compound; symmetry; functional; Bi-site V_zz [×10²¹ V/m²]; Bi quadrupolar asymmetry parameter η_Q; absolute value of the nuclear quadrupole coupling constant of bismuth [MHz]; highest Bi NQR frequency [MHz]; U-site V_zz [×10²¹ V/m²]; U quadrupolar asymmetry parameter η_Q
Bi6US12; R-3, no. 148; r2SCAN+rVV10; -8.04; 0.74; 82.0; 13.0; 9.99; 0.00